Y2Se2S in P-1 was studied in r2SCAN, where its mean nearest-neighbour (NN) distance of sulfur for a coordination number of 4 equals 2.743 Å.